Simulation summary

DFT-r2SCAN predicts that ThTcRuP2 (space group I-4m2) has a unit cell volume (Z = 2) of 168.6 Å³.

MACE-MPA-0 (machine-learned potential) predicts that Co2AgNi6Cu6 (space group Fmm2) has a unit cell volume (Z = 4) of 709.4 Å³ and a volume per atom of 11.82 Å³.

PET-OMat-S+D3(BJ) (machine-learned potential) predicts that Sn2TeS6 (space group P-31m) has a conventional cell volume of 208.6 Å³, a number of formula units Z of 1 and a volume per atom of 23.17 Å³.

DFT-r2SCAN gives Lu3AlO (space group Pm-3m) a unit-cell volume (Z = 1) of 95.74 Å³ and a volume per atom of 19.15 Å³.

DFT-r2SCAN predicts that CsMoBr4 (space group R3m) has a cell volume V (hexagonal axes) of 1942 Å³ and a number of formula units Z of 9.

DFT-PBEsol gives NiAs-type nickel bismuthide a conventional cell volume (4 atoms) of 75.45 Å³.

r2SCAN+U+rVV10 gives ScMoO2 (space group C2/c) a unit cell volume of 221.4 Å³, a number of formula units Z of 4 and a volume per atom of 13.84 Å³.

WC predicts that Li2Ta2SeS3 (space group P3m1) has a conventional cell volume of 128.2 Å³ and a number of formula units Z of 1.